Computed values

Task: estimate the Boltzmann equation in PET-MAD, on a structure that the potential relaxed and DFT didn't result for rhombohedral CaYPS (R3m) (temperature: 300).
Answer: κC/(κP + κC) at 300 K (phonon BTE, ML potential) 1 %, 4-phonon scattering normalised by total scattering for heat-transporting modes at 300 K (phonon Boltzmann equation, MLFF) 10 % and thermal-conductivity-weighted median phonon mean free path at 300 K from the BTE with a machine-learning interatomic potential 22.2 nm

Task: estimate the Boltzmann equation in PET-MAD, on a structure that the potential relaxed and DFT didn't result for orthorhombic RbCaI3 (Pnma) (temperature: 300).
Answer: κC/(κP + κC) at 300 K (phonon BTE, ML potential) 35 %, 4-phonon scattering normalised by total scattering for heat-transporting modes at 300 K (phonon Boltzmann equation, MLFF) 21 % and thermal-conductivity-weighted median phonon mean free path at 300 K from the BTE with a machine-learning interatomic potential 2.3 nm

Q: What does Boltzmann equation in PET-MAD, on a structure that the potential relaxed and DFT didn't give for rhombohedral ZnInGaO4 (R3m) (temperature: 300)?
A: The κC/(κP + κC) at 300 K (phonon BTE, ML potential) is 2 %, the 4-phonon scattering normalised by total scattering for heat-transporting modes at 300 K (phonon Boltzmann equation, MLFF) is 5 % and the thermal-conductivity-weighted median phonon mean free path at 300 K from the BTE with a machine-learning interatomic potential is 116.9 nm.

Q: What does Boltzmann equation in PET-MAD, on a structure that the potential relaxed and DFT didn't give for tetragonal Cu2BeTiSe4 (P-42m) (temperature: 300)?
A: The κC/(κP + κC) at 300 K (phonon BTE, ML potential) is 1 %, the 4-phonon scattering normalised by total scattering for heat-transporting modes at 300 K (phonon Boltzmann equation, MLFF) is 12 % and the thermal-conductivity-weighted median phonon mean free path at 300 K from the BTE with a machine-learning interatomic potential is 79.3 nm.

Q: What does Boltzmann equation in PET-MAD, on a structure that the potential relaxed and DFT didn't give for orthorhombic LiSrSb (Pnma) (temperature: 300)?
A: The κC/(κP + κC) at 300 K (phonon BTE, ML potential) is 3 %, the 4-phonon scattering normalised by total scattering for heat-transporting modes at 300 K (phonon Boltzmann equation, MLFF) is 19 % and the thermal-conductivity-weighted median phonon mean free path at 300 K from the BTE with a machine-learning interatomic potential is 25.4 nm.

Task: estimate the Boltzmann equation in PET-MAD, on a structure that the potential relaxed and DFT didn't result for hexagonal Ba3Co(CN)3 (P6_3/m) (temperature: 300).
Answer: κC/(κP + κC) at 300 K (phonon BTE, ML potential) 8 %, 4-phonon scattering normalised by total scattering for heat-transporting modes at 300 K (phonon Boltzmann equation, MLFF) 18 % and thermal-conductivity-weighted median phonon mean free path at 300 K from the BTE with a machine-learning interatomic potential 22.2 nm

Q: What does Boltzmann equation in PET-OMat, on a structure that the potential relaxed and DFT didn't give for cubic WFeGe (F-43m) (temperature: 300)?
A: The κC/(κP + κC) at 300 K (phonon BTE, ML potential) is 0.0 %, the 4-phonon scattering normalised by total scattering for heat-transporting modes at 300 K (phonon Boltzmann equation, MLFF) is 3 % and the thermal-conductivity-weighted median phonon mean free path at 300 K from the BTE with a machine-learning interatomic potential is 83.6 nm.

Q: What does Boltzmann equation in PET-OMat, on a structure that the potential relaxed and DFT didn't give for rhombohedral LiTm2AsS2 (R3m) (temperature: 300)?
A: The κC/(κP + κC) at 300 K (phonon BTE, ML potential) is 2 %, the 4-phonon scattering normalised by total scattering for heat-transporting modes at 300 K (phonon Boltzmann equation, MLFF) is 7 % and the thermal-conductivity-weighted median phonon mean free path at 300 K from the BTE with a machine-learning interatomic potential is 45.7 nm.

Q: What does Boltzmann equation in PET-MAD, on a structure that the potential relaxed and DFT didn't give for Cu4TiSe4 (P-43m) (temperature: 300)?
A: The κC/(κP + κC) at 300 K (phonon BTE, ML potential) is 4 %, the 4-phonon scattering normalised by total scattering for heat-transporting modes at 300 K (phonon Boltzmann equation, MLFF) is 17 % and the thermal-conductivity-weighted median phonon mean free path at 300 K from the BTE with a machine-learning interatomic potential is 95.1 nm.

Task: estimate the Boltzmann equation in PET-MAD, on a structure that the potential relaxed and DFT didn't result for orthorhombic Cs2OsO4F2 (Cmc2_1) (temperature: 300).
Answer: κC/(κP + κC) at 300 K (phonon BTE, ML potential) 26 %, 4-phonon scattering normalised by total scattering for heat-transporting modes at 300 K (phonon Boltzmann equation, MLFF) 16 % and thermal-conductivity-weighted median phonon mean free path at 300 K from the BTE with a machine-learning interatomic potential 6.3 nm

Task: estimate the Boltzmann equation in PET-MAD, on a structure that the potential relaxed and DFT didn't result for monoclinic Bi2CdS3Cl2 (C2/m) (temperature: 300).
Answer: κC/(κP + κC) at 300 K (phonon BTE, ML potential) 27 %, 4-phonon scattering normalised by total scattering for heat-transporting modes at 300 K (phonon Boltzmann equation, MLFF) 17 % and thermal-conductivity-weighted median phonon mean free path at 300 K from the BTE with a machine-learning interatomic potential 4.5 nm

Q: What does Boltzmann equation in PET-MAD, on a structure that the potential relaxed and DFT didn't give for trigonal Th2N2Se (P-3m1) (temperature: 300)?
A: The κC/(κP + κC) at 300 K (phonon BTE, ML potential) is 1 %, the 4-phonon scattering normalised by total scattering for heat-transporting modes at 300 K (phonon Boltzmann equation, MLFF) is 4 % and the thermal-conductivity-weighted median phonon mean free path at 300 K from the BTE with a machine-learning interatomic potential is 36.7 nm.